Simulation summary

| Formula | Symmetry | System | Theory | Remark | Result |
|---|---|---|---|---|---|
| LuCaLi2F8 | I-4, no. 82 | - | HSE | - | largest unsigned sphere-projected magnetic moment among fluorine sites 0.13 μ_B |
| FeNbTe2 | Pmna | - | r2SCAN+rVV10 | - | local magnetic moment on Fe 2.52 μ_B; local magnetic moment on Nb -0.37 μ_B |
| ordered Sn0.5Si1.5GeC | Fmm2, no. 42 | (110) facet, 9.8 Å film | r²SCAN | - | theoretical energy band gap 0.27 eV |
| C8H22I6N2 | P-1 | - | r2SCAN+rVV10 | - | Pugh's ratio B/G 2.65; longitudinal wave velocity 2.51 km/s; sound velocity vT (shear mode) 1.26 km/s; mean acoustic wave velocity 1.41 km/s; Debye temp. 177 K; minimal lattice thermal conductivity (k_min) 0.50 W/(m·K) |
| CoCeCsS3 | Cmcm, no. 63 | - | r2SCAN+rVV10 | - | centroid of the occupied Co 3d PDOS (EF = 0) -2.85 eV; S 3p orbital occupancy per atom 4.8; centroid of the occupied S 3p PDOS (EF = 0) -3.19 eV |
| ZnRu6Nb5 | Cmmm, no. 65 | - | r²SCAN | - | cell volume per atom 15.3 A^3/atom |
| ordered Hg0.4Cd0.4Zn0.2Te | I-4m2, no. 119 | - | r2SCAN with the gap of HSE06, with independent particles | - | largest principal refractive index at 1550 nm 3.29 |
| interstitial H at the Ti(0001)/4H-SiC(0001) interface | - | 3.05×10¹⁴ per cm² | HSE | the contact is strongly strained; the reference site may not be converged; an idealized interface; the same calculation in r2SCAN failed its lab check on Si and Ge | energy change on moving the impurity from bulk titanium to the interface -0.12 eV |